Compound  Symmetry  Functional  Result
Ta₂Mn₃Co  R-3m  DFT-r2SCAN  quadrupole coupling size (Mn) 25.1 MHz; highest NQR line (Mn) 7.51 MHz; field gradient Vzz (Co) -5.15 ×10²¹ V/m²; field gradient's asymmetry (Co) 0.00; quadrupole coupling size (Co) 52.3 MHz; highest NQR line (Co) 11.2 MHz
BaIr₂Ge₂  Fddd  DFT-r2SCAN  quadrupole coupling size (Ge) 66.8 MHz; highest NQR line (Ge) 10.9 MHz
LaRh₃GeB  Cmcm  DFT-r2SCAN  quadrupole coupling size (Ge) 52.1 MHz; highest NQR line (Ge) 8.67 MHz; field gradient Vzz (B) 0.63 ×10²¹ V/m²; field gradient's asymmetry (B) 0.17; quadrupole coupling size (B) 0.623 MHz; highest NQR line (B) 0.313 MHz
CsCrP₂O₂Se₄S  C2  r2SCAN+rVV10  quadrupole coupling size (Cr) 14.4 MHz; highest NQR line (Cr) 7.54 MHz; field gradient Vzz (P) -3.81 ×10²¹ V/m²; field gradient's asymmetry (P) 0.38; field gradient Vzz (O) 8.42 ×10²¹ V/m²; field gradient's asymmetry (O) 0.16
Gd₂Bi₂O₇  Fd-3m  DFT-r2SCAN  quadrupole coupling size (Bi) 233 MHz; highest NQR line (Bi) 38.8 MHz
Rb₂KAsO₄  I-42m  DFT-r2SCAN  quadrupole coupling size (K) 7.11 MHz; highest NQR line (K) 3.55 MHz; field gradient Vzz (As) -0.21 ×10²¹ V/m²; field gradient's asymmetry (As) 0.00; quadrupole coupling size (As) 1.58 MHz; highest NQR line (As) 0.792 MHz
NaC₃O₃N₃H₃Cl  P6₃/mmc  DFT-r2SCAN  quadrupole coupling size (N) 3.26 MHz; highest NQR line (N) 2.87 MHz; field gradient Vzz (H) 2.60 ×10²¹ V/m²; field gradient's asymmetry (H) 0.19; quadrupole coupling size (H) 0.179 MHz; highest NQR line (H) 0.143 MHz
NiPdO₃  R-3  r2SCAN+U  quadrupole coupling size (O) 6.93 MHz; highest NQR line (O) 2.07 MHz
C₁₁H₁₈N₄O₅SZn  P-1  r2SCAN+rVV10  quadrupole coupling size (S) 4.26 MHz; highest NQR line (S) 2.29 MHz
MnNbTe₅  P2₁/m  r2SCAN+rVV10  quadrupole coupling size (Nb) 23.4 MHz; highest NQR line (Nb) 3.67 MHz
SrCu2SbAs  P4/nmm  DFT-r2SCAN  quadrupole coupling size (Sb) 11.7 MHz; highest NQR line (Sb) 3.50 MHz; field gradient Vzz (As) -18.3 ×10²¹ V/m²; field gradient's asymmetry (As) 0.00; quadrupole coupling size (As) 138 MHz; highest NQR line (As) 68.9 MHz
BaMgGa2  P21/m  DFT-r2SCAN  quadrupole coupling size (Mg) 7.98 MHz; highest NQR line (Mg) 2.23 MHz; field gradient Vzz (Ga) -5.77 ×10²¹ V/m²; field gradient's asymmetry (Ga) 0.56; quadrupole coupling size (Ga) 23.9 MHz; highest NQR line (Ga) 12.5 MHz
LiInO₂  I4₁/amd  DFT-r2SCAN  quadrupole coupling size (In) 23.5 MHz; highest NQR line (In) 3.91 MHz; field gradient Vzz (O) -5.35 ×10²¹ V/m²; field gradient's asymmetry (O) 0.65; quadrupole coupling size (O) 3.31 MHz; highest NQR line (O) 0.928 MHz
NiGeTaO₆  P4₂nm  r2SCAN+U  quadrupole coupling size (Ge) 16.8 MHz; highest NQR line (Ge) 2.58 MHz; field gradient Vzz (Ta) -21.3 ×10²¹ V/m²; field gradient's asymmetry (Ta) 0.06; quadrupole coupling size (Ta) 1634 MHz; highest NQR line (Ta) 350 MHz
La₂NiRh₃Ga₄  P-4m2  DFT-r2SCAN  quadrupole coupling size (Ni) 1.51 MHz; highest NQR line (Ni) 0.755 MHz
CuAu-ordered CuInTe₂  -  r2SCAN+rVV10  quadrupole coupling size (In) 27.7 MHz; highest NQR line (In) 4.61 MHz; field gradient Vzz (Te) -24.7 ×10²¹ V/m²; field gradient's asymmetry (Te) 0.50